Formula & Space group & Functional & Remark & ω_max(Γ) [cm-1] \\
\hline
Al3InS4Se2 & Cm & DFT (r2SCAN) & without LO-TO splitting & 483 \\
Lu2InBiO6 & R3 & DFT (r2SCAN) & without LO-TO splitting & 605 \\